With r2SCAN+rVV10, we obtain for Fe₂Sr₂OS₂H₂ (space group I4/mmm) a cell volume of 282.7 Å³ and a number of atoms in the cell of 18.

With PBEsol, we obtain for Pb₃Se₂Te (space group C2/c) a cell volume of 717.9 Å³ and a number of formula units Z of 4.

Calculations on cesium platinum iodide (Cs₂PtI₆) (space group Fm3̄m) with WC yield a cell volume (36 atoms) of 1365 Å³ and a volume per atom of 37.91 Å³.

With PET-OMat-S (machine-learned potential), we obtain for AlCu₂ScO₄ (space group C2/m) a cell volume of 186.2 Å³, a number of formula units Z of 2 and a volume per atom of 11.64 Å³.

Calculations on VP₂O₇ (space group I2₁2₁2₁) with r2SCAN+U yield a cell volume (40 atoms) of 514.8 Å³.

Calculations on AlIn₆Sb₇ (space group R3m) with PET-OMat-S (machine-learned potential) yield a cell volume (hexagonal axes) of 1494 Å³ and a number of formula units Z of 3.

With Hartree-Fock, we obtain for CaSO₂ (space group Aea2) a cell volume (16 atoms) of 243.9 Å³.

Calculations on Cd₂Zn₂S₃Se (space group Amm2) with PBE+D3 yield a cell volume (16 atoms) of 371.5 Å³ and a volume per atom of 23.22 Å³.

Calculations on Mn₆MgSi₆ (space group P6/mmm) with r²SCAN yield a cell volume of 169.8 Å³ and a number of formula units Z of 1.

With GFN1-xTB (tight binding), we obtain for Ti₂S₃Se (space group P3m1) (remark: doubtful: it relaxed to a cell whose proportions differ from the given one's by over 8%) a cell volume of 105.3 Å³ and a number of atoms in the cell of 6.

Calculations on RbAlTiO4 (space group I-4) with r2SCAN+rVV10 yield a cell volume (14 atoms) of 254.1 Å³.

With PBEsol, we obtain for GaAl₃Cd₂Se₈ (space group C2) a cell volume of 709.0 Å³ and a number of atoms in the cell of 28.